Ca₃BN₃ (space group #123), N self-interstitial (Nᵢ) | r²SCAN with HSE06 band edges | zero phonon line (hole capture at charge -1) 0.70 eV | relaxation energy (hole capture at charge -1) 0.64 eV | mean phonon energy (hole capture at charge -1) 83 meV | lower bound on the Huang Rhys factor (hole capture at charge -1) 7.7 | classical barrier to nonradiative capture (hole capture at charge -1) 0.00 eV
Mn₃Ir (space group #139) | PET-OMat-S (machine-learned potential) | elastic constant C44 159.2 GPa | Poisson's ratio (Hill average) 0.208 | longitudinal speed of sound in a polycrystal 4.873 km/s | transverse speed of sound in a polycrystal 2.958 km/s | elastic Debye temperature 417.8 K
AgHg6F12 (space group R-3) | r2SCAN | interband ε2 (0.5 eV) 4.7 | interband ε2 (0.75 eV) 1.5 | interband ε2 (1 eV) 0.79 | interband ε2 (1.25 eV) 0.60 | interband ε2 (1.5 eV) 0.46 | interband ε2 (2 eV) 0.33
ZnSe(110) covered by AlF₃(101̄4) | r²SCAN+rVV10 with HSE06 band edges | valence offset (film less substrate) -6.24 eV | conduction offset (film less substrate) 2.17 eV
ordered Ba₀.₅Sr₀.₅C₂ (space group #2) | evGW0@r²SCAN | calculated band gap 4.41 eV
Mg₃Si₂ (space group #96) | r2SCAN | wavelength (dip in reflectance) 630 nm | reflectance (dip in reflectance) 61 %
NaAmS₂ (space group #166) | r2SCAN | states at the Fermi level per eV per atom of its element (Am 6d) 0.055 | states at the Fermi level per eV per atom of its element (Am 5f) 1.70 | states at the Fermi level per eV per atom of its element (S 3p) 0.23
Sn₄Sb₂P (space group #166) | r²SCAN+rVV10 | mean Bader basin volume (Sn) 25.2 Å³ | mean Bader basin volume (Sb) 31.4 Å³ | mean Bader basin volume (P) 25.3 Å³
BeSiAsP (space group Cc), at 600 K | r2SCAN | cubic forces at classical thermal displacements percent of harmonic 20 | four phonon percent of heat carrying phonons scattering 11 | tunnelling percent of conductivity 0.00
ScTi₂Te₄ (space group #12) | r²SCAN+rVV10 | volume 26.2 Å³ per atom
ordered Ba₀.₂₅Ca₀.₇₅Se (space group #194), evaluated at temperature T = 300 K | r²SCAN+rVV10 | lattice thermal conductivity (a) 5.1 W/(m K) | lattice thermal conductivity (b) 5.1 W/(m K) | lattice thermal conductivity (c) 4.0 W/(m K)
HfAuSi (space group #12) | r2SCAN | field gradient Vzz (Hf) -10.2 ×10²¹ V/m² | quadrupole coupling size (Hf) 835 MHz | highest NQR line (Hf) 178 MHz | field gradient Vzz (Si) 2.65 ×10²¹ V/m² | field gradient's asymmetry (Si) 0.35
Zr5NbRu4 (space group P4/mmm) | r2SCAN | bulk modulus 174 GPa
Sr₃Ni₄Ga₂ (space group #12) | r2SCAN | volume 20.9 Å³ per atom
orthorhombic BaGeO₃, Ba self-interstitial (Baᵢ) | r²SCAN with HSE06 band edges (remark: further charges may be stable) | unpaired electrons (charge +2) 0.00 | unpaired electrons (charge +1) 1
o-HfO₂ (space group #29), F–Ti defect pair (F_{O}–Ti_{Hf}) | HSE06 | transition level above valence band (+2/+1) 0.50 eV | transition level below conduction band (+2/+1) 5.58 eV | transition level above valence band (+1/0) 3.36 eV | transition level below conduction band (+1/0) 2.72 eV | transition level above valence band (0/-1) 4.89 eV | transition level below conduction band (0/-1) 1.19 eV